Calculated properties

Formula & Symmetry & System & Theory & Remark & Result \\
\hline
triclinic Yb$_2$CuGe$_4$O$_{12}$ & P$\bar{1}$ & - & r²SCAN shifted to the HSE06 gap & - & principal refractive index at 589 nm (34° from b) 1.69; refractive index at 589 nm at 50° to the c axis 1.75; refractive index at 589 nm at 48° to the c axis 1.75 \\
K2MoOF5 & I4mm & - & HSE06 & - & softest optical mode frequency at q = 0 (negative if unstable) -65.02 1/cm \\
melonite (NiTe$_2$) & - & - & r²SCAN+rVV10 & - & E$_{exfol}$ 36.0 meV/Å^2; exfoliation energy excluding the vdW contribution 16.36 meV/Å^2 \\
cubic TiAuGa & F$\bar{4}$3m & - & DD-r²SCANH & - & calculated E$_g$ (direct) 1.310 eV \\
rhombohedral K$_2$SnTeO$_6$ & R3 & - & r²SCAN & - & splitting of the top two valence bands 0.00 eV \\
Ag9Cu3Sn4 & Pm & -1.5% biaxial strain in the (010) plane & r²SCAN & doubtful & strain-induced change in total energy 3.515 meV/atom \\
L10 CoNi & - & - & r²SCAN & - & one-dimensional r.m.s. amplitude of vibration of cobalt atoms at 0 K 0.039 Å; one-dimensional r.m.s. amplitude of vibration of nickel atoms at 0 K 0.039 Å \\
cubic Mg$_4$Co$_7$Sb$_6$ & Im$\bar{3}$m & - & r²SCAN & - & Fermi-level DOS including spin-orbit effects 0.25 per eV per atom \\
Ba3GeS4 & P4/mmm & - & PET-OMat-S (machine-learned potential) & - & E$_f$ -1.51 eV/atom \\
NaLa₆OsI₁₂ & #148 & - & r²SCAN+rVV10 & - & average frequency weighted by the Na partial VDOS 135 1/cm; average frequency weighted by the La partial VDOS 105 1/cm; average frequency weighted by the Os partial VDOS 106 1/cm; average frequency weighted by the I partial VDOS 69 1/cm \\
tetragonal V$_5$Mn$_4$Fe & P4/mmm & - & r²SCAN & - & V$_{zz}$(Fe) 0.11 ×10²¹ V/m²; η of the EFG at Fe 0.00 \\
orthorhombic Cs$_2$PO$_3$F & Pnma & - & r²SCAN & - & number of 2p electrons per fluorine atom in filled states 5.6; fluorine 2p band centre (filled states only, valence band top at zero) -5.24 eV \\
non-crystalline O$_{0.5714}$In$_{0.1429}$Ga$_{0.1429}$Zn$_{0.1429}$ & - & tantalum substitutional on gallium (Ta$_{\mathrm{Ga}}$) & HSE06 & this method missed its lab check; a learned potential made the glass; only 2 of 6 sites gave a value & standard deviation of the site distribution of vertical levels for the 0 to +1 transition, referenced to the valence band top 0.01 eV \\
tetragonal Ca$_4$YPt$_5$ & P4/mmm & - & r²SCAN & - & number of 4d electrons per yttrium atom in filled states 2.1; occupied Y 4d band center relative to the Fermi level -3.25 eV; number of 5d electrons per platinum atom in filled states 9.4; occupied Pt 5d band center relative to the Fermi level -2.76 eV \\
non-crystalline B$_{0.54}$Mg$_{0.46}$O$_x$N$_y$ (N/(N+O) = 0.21) & - & - & r²SCAN+rVV10 & a learned potential made the glass & mass per unit volume 2.557 g/cc; modulus of elasticity 90.966 GPa; ⟨CN_cation⟩ 3.957; mean bond length ⟨d⟩ 1.787 Å; ΔE$_f$ -2.363 eV/atom \\
orthorhombic CsPbGaTe$_3$ & Cmcm & - & r²SCAN+rVV10 & - & mean atomic volume 37.9 Å3/atom \\